crystal & symmetry & method & unit-cell volume (18 atoms) [Å³] \\
\hline
W$_6$Mo$_2$Ta & Imm2, #44 & EAM (force field) & 288.8 \\